Computed values

When Ibam SiSe2(110) on Cmcm AgCuS(010) is calculated with r2SCAN+rVV10, the ideal work of separation is 0.15 J/m2, the shortest nearest-neighbor distance across the interface is 2.44 Å and the interface dipole Δ is -0.76 eV.

We ran r2SCAN+rVV10 on P4/nmm InBi(001) on R-3m MgCN2(01-12) (remark: this method failed a lab check: work of separation) and found that its ideal work of separation is 0.285 J/m2.

When TbHg(100)/ZnIn2Se4(100) is calculated with r2SCAN+rVV10 (remark: this method failed a lab check: work of separation), the ideal work of separation is 2.47 J/m2.

When YZn(100)/SrHfO3(101) is calculated with r2SCAN+rVV10 (remark: this method failed a lab check: work of separation), the ideal work of separation is 1.87 J/m2.